Calculated properties

crystal & symmetry & method & conventional cell volume [Å³] & number of atoms in the cell & volume per atom [Å³] \\
\hline
AlSc7N8 & Cmmm & r2SCAN meta-GGA & 352.8 & 32 & 11.03 \\